DFT results

Formula	Space group	Theory	Remark	Result
hexagonal MgRuB	P6<sub>2</sub>22, hexagonal	r2SCAN	-	net moment per formula unit 0.00 μB
Sc2BPS6	R3	r2SCAN+rVV10	-	magnetic moment per formula unit 0.00 μB
hexagonal SrRh<sub>3</sub>Pb<sub>2</sub>	P6mm, hexagonal	r2SCAN	-	magnetic moment 0.00 μB/formula unit
UK<sub>2</sub>Br<sub>5</sub>	Pnma	r2SCAN+U	-	net magnetic moment 3.00 μB per formula unit
orthorhombic SrBe<sub>2</sub>As<sub>2</sub>	Pnma, orthorhombic	r2SCAN	-	total spin moment 0.00 μB/formula unit
monoclinic SrTiO	P2/c, monoclinic	r2SCAN	-	total magnetic moment 0.00 μB per formula unit
HfZrAs2	P-6m2	r2SCAN	-	net magnetic moment 0.00 μB per formula unit
Ca2CuNiN2	P42/mnm	PBEsol	the magnetic order is undecided	net magnetic moment 1.00 μB per formula unit
V2Pt3S3Se7	Cm	r2SCAN+D3(BJ)	another spin order may be lower	net moment per formula unit 2.00 μB
Co5Ir2Ga	Cmmm	r2SCAN	-	total spin moment per formula unit 11.0 μB
SrPtAl2	Cmcm	PBEsol	-	total spin moment 0.00 μB per formula unit
rhombohedral Pu<sub>2</sub>Br<sub>4</sub>Cl	R-3m, rhombohedral	r2SCAN+rVV10	-	net moment per formula unit 11.00 μB
orthorhombic Zn<sub>2</sub>InAsSe<sub>2</sub>	Imm2, orthorhombic	r2SCAN+rVV10	-	total magnetic moment per formula unit 0.00 μB
rhombohedral SrGa<sub>2</sub>As<sub>2</sub>O<sub>7</sub>	R32, rhombohedral	r2SCAN	-	net magnetisation per formula unit 0.00 μ_B
tetragonal Zr<sub>3</sub>Fe<sub>2</sub>Ni	I4/mmm, tetragonal	PBEsol	-	total magnetic moment 0.08 μB/formula unit
tetragonal BaLa<sub>5</sub>Se<sub>8</sub>	I-4, tetragonal	r2SCAN+rVV10	-	total magnetic moment per formula unit 0.00 μB